Calculated properties

| crystal | symmetry | method | unit cell volume (16 atoms) [Å³] |
|---|---|---|---|
| MgCu2SnSe4 | Pmn21, no. 31 | PET-OMat-S (machine-learned potential) | 395.3 |